When FeO$_4$Os (Pnc2) (couplings: orders-hse06, transition: Néel, kelvin: 300) is calculated with HSE06 fit to orders, Monte Carlo (remark: classical, and 1140 K with the quantum factor), the Néel temperature by the fit to orders in HSE06 is 734 K.